Compound  Symmetry  Method  Remark  Result
YLi$_6$Sb$_3$  Immm, no. 71  r2SCAN  -  cell volume 422.2 Å³; number of formula units Z 2
InFeBa$_2$O$_5$  Imma, no. 74  r2SCAN+U  -  conventional cell volume 572.0 Å³; number of atoms in the cell 36
Pt$_2$HfS$_6$  R$\bar{3}$, no. 148  PET-OMAD-S+D3(BJ) (machine-learned potential)  doubtful: it relaxed to a cell whose proportions differ from the given one's by over 8%  volume of the unit cell (hexagonal axes, Z = 3) 484.3 Å³
Ta$_2$Se$_3$  P2$_1$/m, no. 11  HSE06  -  unit cell volume (Z = 2) 199.5 Å³
SnWS$_2$Se$_2$  P$\bar{3}$m1, no. 164  rVV10  -  volume of the unit cell (6 atoms) 135.2 Å³; volume per atom 22.54 Å³
Sr-åkermanite (strontium magnesium disilicate)  P$\bar{4}$2$_1$m, no. 113  LAK  -  conventional cell volume 334.8 Å³; number of formula units Z 2; volume per atom 13.95 Å³
Mn2Fe5PtB4  Pm  PET-OMat-S (machine-learned potential)  -  unit cell volume (12 atoms) 115.0 Å³; volume per atom 9.586 Å³
Dy$_9$S$_8$F$_{11}$  P6$_3$/mmc, no. 194  r2SCAN+rVV10  -  conventional cell volume 879.8 Å³; number of atoms in the cell 56
In$_4$SeS$_3$  Pm, no. 6  PET-MAD-S 1.6+D3(BJ) (machine-learned potential)  -  conventional cell volume (8 atoms) 196.3 Å³; volume per atom 24.54 Å³
In$_2$AlGaPAs$_3$  Pmm2, no. 25  PBEsol  -  unit cell volume 197.0 Å³; number of formula units Z 1
Pd$_2$CuMg  P4/mmm, no. 123  rVV10  -  volume of the unit cell (Z = 1) 59.92 Å³
PtCuBa$_2$Ge$_6$  Amm2, no. 38  OFR2  -  unit-cell volume (20 atoms) 418.4 Å³
AlZn$_2$CuTe$_4$  Aem2, no. 39  SevenNet-0 (machine-learned potential)  -  unit cell volume 921.7 Å³; number of atoms in the cell 32
LaPtAs  P63/mmc  r2SCAN+rVV10  -  conventional cell volume 133.7 Å³; number of atoms in the cell 6
GaZnNi  P4/nmm, no. 129  r2SCAN+rVV10  -  unit cell volume 75.78 Å³; number of formula units Z 2; volume per atom 12.63 Å³
RhBa$_3$O$_5$  Immm, no. 71  r2SCAN  -  cell volume 298.3 Å³; number of formula units Z 2
WSi$_2$ (tungsten disilicide)  Fmmm, no. 69  HSE06  -  conventional cell volume 160.3 Å³; number of formula units Z 4; volume per atom 13.36 Å³
MnVTa  Imma, no. 74  PBEsol  -  unit cell volume (Z = 4) 163.6 Å³
beta-NiZn  Pm-3m  r2SCAN  -  cell volume V 23.14 Å³; number of formula units Z 1
Au3PdCu4Sn4  Amm2  PET-OMat-S (machine-learned potential)  -  unit cell volume (Z = 2) 439.5 Å³; volume per atom 18.31 Å³
Al4PAs3  Amm2  GFN1-xTB (tight binding)  -  volume of the unit cell 344.6 Å³; number of formula units Z 2
K2PtCl6-type Rb2MoBr6  -  PBEsol  -  cell volume (Z = 4) 1122 Å³
Bi$_2$AgPt  P$\bar{3}$m1, no. 164  HSE06  -  unit cell volume (4 atoms) 98.08 Å³; volume per atom 24.52 Å³
Al$_2$GaZr  P4/mmm, no. 123  r2SCAN  -  volume of the unit cell (4 atoms) 67.77 Å³
RuSe$_2$ (ruthenium diselenide)  Pnnm, no. 58  r2SCAN+rVV10  -  cell volume (6 atoms) 109.3 Å³
MnFeCo2  Cmm2  MEAM (force field)  -  cell volume (16 atoms) 183.3 Å³
PbGeBr$_4$  P2/m, no. 10  SCAN+rVV10  -  volume of the conventional unit cell (Z = 1) 191.8 Å³
SnGe2Se3  P-3m1  PBEsol  -  unit cell volume 143.0 Å³; number of formula units Z 1
Mg$_2$Si$_5$N$_8$  Cc, no. 9  r2SCAN  -  unit cell volume (60 atoms) 673.2 Å³
ZrS (zirconium monosulfide)  I4$_1$md, no. 109  HSE06  -  unit cell volume 140.4 Å³; number of atoms in the cell 8; volume per atom 17.55 Å³
ZrS$_3$ (zirconium trisulfide)  P2$_1$/m, no. 11  r2SCAN+rVV10  -  cell volume V 167.4 Å³; number of formula units Z 2
orthorhombic platinum silicide  Pnma, no. 62  PBE  -  unit cell volume (Z = 4) 122.7 Å³